Within HSE06 + spin-orbit coupling, hole transport in ScNbIr2Sb2 (Pmn21) is found to have a highest power factor over relaxation time (300 K) of 6.3 ×10¹⁰ W/(m K² s), a highest power factor over relaxation time (600 K) of 12 ×10¹⁰ W/(m K² s) and a highest power factor over relaxation time (900 K) of 17 ×10¹⁰ W/(m K² s).
LaAlTeO6 (P-31c) was studied in hybrid DFT (HSE06), where its calculated least direct gap equals 5.96 eV, its density equals 5.58 g/cm³ and its energy above competing phases equals -37 meV/atom.
Within Boltzmann equation in r²SCAN, with Zn's mass set to 112.4, Mg2ZnO3 (P-3m1) (temperature: 300, grain: 20, mass of: Zn, mass: 112.4) is found to have a share of the lattice thermal conductivity that is tunnelling between modes at 300 K by the Boltzmann equation in r2SCAN, with one element's mass changed of 4.42 %, a share of the heat-carrying phonons' scattering that is by four-phonon collisions at 300 K by the Boltzmann equation in r2SCAN, with one element's mass changed of 10.0 %, a free path beyond which half of the heat is carried at 300 K by the Boltzmann equation in r2SCAN, with one element's mass changed of 8.8 nm, a lattice thermal conductivity along a at 300 K by the Boltzmann equation in r2SCAN, with one element's mass changed of 12.36 W/(m K), a lattice thermal conductivity along b at 300 K by the Boltzmann equation in r2SCAN, with one element's mass changed of 12.36 W/(m K) and a lattice thermal conductivity along c at 300 K by the Boltzmann equation in r2SCAN, with one element's mass changed of 7.27 W/(m K).
Within hybrid DFT (HSE06), AuCu (Pm-3m) (-2.4% biaxial strain in the (001) plane) is found to have a density of states within about 0.2 eV of the Fermi level of 0.236 states/eV per atom and a mean Fermi velocity of 15.16 10⁵ m/s.
Rb2Si10O21 (P-1) was studied in r²SCAN+rVV10, where its volume equals 14.6 Å³/atom.
F on O's site in NdBi2O4Br (P4/mmm) (in the growth that favours it most) was studied in r²SCAN with HSE06 band edges, where its formation energy with Fermi level in mid gap equals -0.74 eV.
La2ScVS6 (P21/c) was studied in DFT (r2SCAN), where its rms displacement at 298 K (V, a) equals 0.084 Å, its rms displacement at 298 K (V, b) equals 0.085 Å, its rms displacement at 298 K (V, c) equals 0.080 Å, its rms displacement at 298 K (S, a) equals 0.097 Å, its rms displacement at 298 K (S, b) equals 0.092 Å and its rms displacement at 298 K (S, c) equals 0.094 Å.
Within HSE06 + spin-orbit coupling, n-type conduction in HfPtSi (Pnma) is found to have a Seebeck coefficient at 600 K (doping 1e+18 per cm³) of -13 μV/K, a Seebeck coefficient at 600 K (doping 1e+19 per cm³) of -15 μV/K, a Seebeck coefficient at 600 K (doping 1e+20 per cm³) of -35 μV/K and a Seebeck coefficient at 600 K (doping 1e+21 per cm³) of -42 μV/K.
Within DFT (r2SCAN), HfNbIr2 (P4/mmm) is found to have a states at the Fermi level of 0.75 per eV per atom.
Within r²SCAN+rVV10, CsNaPo (P4/nmm) is found to have a nearest neighbours (Na–Po) of 3.22 Å and a nearest neighbours (Cs–Po) of 3.94 Å.
ordered NbMo0.5W2.5 (Immm) was studied in DFT (PBEsol), where its longitudinal speed of sound in a polycrystal equals 5.378 km/s, its transverse speed of sound in a polycrystal equals 2.856 km/s and its elastic Debye temperature equals 376.9 K.
Within r²SCAN + spin-orbit coupling, BaMg4Ge3 (P4/mmm) (remark: The undoped crystal's own electrons and holes change the coefficient by 10 μV/K or more up to 10²⁰ per cm³ at 300 K, up to 10²¹ at 600 K and up to 10²¹ at 900 K, and the second set's often at heavier doping and lower temperature too. Those values hang on the overlap, and on giving electrons and holes the same relaxation time. r2SCAN can close a real gap. HSE06 gives these bands no gap) is found to have a undoped Seebeck coefficient (a, 300 K) of 36 μV/K, a undoped Seebeck coefficient (a, 600 K) of 45 μV/K, a undoped Seebeck coefficient (a, 900 K) of 38 μV/K and a undoped Seebeck coefficient (c, 300 K) of 21 μV/K.
Y6Bi3SbAs2 (C2/m) was studied in r²SCAN+rVV10, where its bulk modulus equals 68 GPa.
thiospinel CoRh2S4 (Fd-3m) was studied in DFT (r2SCAN), where its nearest neighbours (Co–S) equals 2.28 Å and its nearest neighbours (Rh–S) equals 2.37 Å.
Within DFT (r2SCAN), Sr2CaAg2 (P4/mbm) is found to have a mean Bader basin volume (Sr) of 23.8 Å³, a mean Bader basin volume (Ca) of 29.0 Å³ and a mean Bader basin volume (Ag) of 43.8 Å³.
Within DFT (r2SCAN), half-Heusler TaCoSn (F-43m) (remark: signs depend on the cell's orientation) is found to have an electrons' part of the Pockels coefficient (r41) of -0.71 pm/V.